DFT results

Cd2TeS (space group P-4m2, no. 115); HSE06; calculated direct gap E_g^dir 1.38 eV; calculated electronic band gap E_g with SOC included 1.15 eV; calculated direct band gap with SOC 1.15 eV
Tl3DyAs2O6 (space group P-3m1, no. 164); HSE06 (remark: 4f levels left out); calculated direct gap E_g^dir 3.51 eV; calculated electronic band gap E_g with SOC included 3.22 eV; calculated direct band gap with SOC 3.33 eV
Ba3MgTiWO9 (space group P6_3mc, no. 186); HSE06; calculated direct gap E_g^dir 4.34 eV; calculated electronic band gap E_g with SOC included 4.29 eV; calculated direct band gap with SOC 4.29 eV
CsRbBrCl (space group F-43m, no. 216); HSE06; calculated direct gap E_g^dir 6.07 eV; calculated electronic band gap E_g with SOC included 5.95 eV
Ba3MgNp2O9 (space group P-3m1); HSE06; calculated direct gap E_g^dir 2.65 eV
Ba3As2 (space group R-3c, no. 167); r2SCAN+rVV10; calculated direct gap E_g^dir 1.11 eV
C16H13FO3S (space group P-1); HSE06; calculated direct gap E_g^dir 4.31 eV; calculated electronic band gap E_g with SOC included 4.25 eV
ZnMn3Te4 (space group P-3m1); HSE06; calculated direct gap E_g^dir 1.26 eV
Zn2SnGeP4 (space group I-4, no. 82); r2SCAN; calculated direct gap E_g^dir 1.55 eV; calculated electronic band gap E_g with SOC included 1.38 eV
Na3AlB4O9 (space group P2_1/m, no. 11); r2SCAN; calculated direct gap E_g^dir 5.62 eV
Tl2Zn(SeO4)2·6H2O (space group P2_1/c, no. 14); HSE06; calculated direct gap E_g^dir 5.43 eV; calculated electronic band gap E_g with SOC included 5.27 eV; calculated direct band gap with SOC 5.27 eV
ilmenite-type ZnTiO3 (space group R-3, no. 148); r2SCANh; calculated direct gap E_g^dir 4.48 eV; theoretical density 5.23 g cm⁻³; E_hull (compound itself excluded from the hull) 9 meV atom⁻¹ [measured: band gap = 3.1 eV, density = 5.12 g/cm³ (298 K)]
Hg2CrF8 (space group C2/m, no. 12); r2SCAN+U+rVV10; calculated direct gap E_g^dir 1.16 eV; calculated electronic band gap E_g with SOC included 1.03 eV
SrCd2Sb2 (space group Pnma, no. 62); HSE06; calculated direct gap E_g^dir 1.02 eV
C18H14N2 (space group Pc, no. 7); HSE06; calculated direct gap E_g^dir 3.92 eV; calculated electronic band gap E_g with SOC included 3.80 eV
CsNbN2 (space group I-42d, no. 122); HSE06; calculated direct gap E_g^dir 2.73 eV; calculated electronic band gap E_g with SOC included 2.66 eV; theoretical density 5.00 g cm⁻³; E_hull (compound itself excluded from the hull) -165 meV atom⁻¹